Simulation summary

Pd2NiAl in I4/mmm
functional: r²SCAN
log moment slope with log volume: 3.50
hydrostatic bulk modulus: 183 GPa

LaCoZn in C2/m
functional: r²SCAN
log moment slope with log volume: 2.11
hydrostatic bulk modulus: 49.6 GPa

Sr3MgMn2O7 in Pmm2
functional: r2SCAN+U
log moment slope with log volume: 0.21
hydrostatic bulk modulus: 120 GPa

CaMgIr4 in F-43m
functional: r²SCAN
log moment slope with log volume: 2.18
hydrostatic bulk modulus: 194 GPa